Computed values

- hexagonal Ag5 Na1 (P6/mmm): r²SCAN volume of the conventional unit cell 123.4 Å³, number of formula units Z 1
- zinc-blende CuBr: rVV10 unit cell volume (Z = 4) 189.1 Å³
- tetragonal B1 Cu2 Ga1 Te4 (I-4): r2SCAN+rVV10 cell volume V (16 atoms) 385.9 Å³, volume per atom 24.12 Å³
- rhombohedral Mg1 Pb1 Se2 (R3m): MACE-MPA-0 (machine-learned potential) unit-cell volume (hexagonal axes, Z = 3) 397.9 Å³
- tetragonal Ba2 Li1 Na1 Nb4 O12 (I4/mmm): r²SCAN unit cell volume (40 atoms) 520.1 Å³
- DyHf15C16 (Im-3m): r²SCAN volume of the unit cell (Z = 2) 811.5 Å³
- cubic Al1 O3 Ru1 (Pm-3m): revPBE (remark: not the ground state) unit cell volume (Z = 1) 51.97 Å³
- orthorhombic Nb2 Sb1 Ti1 (Ama2): PBEsol volume of the conventional unit cell 282.6 Å³, number of atoms in the cell 16